Calculated properties

BaSnGe2O7 (Imma); SevenNet-l3i5+D3(BJ) (machine-learned potential); conventional cell volume 525.2 Å³; number of atoms in the cell 44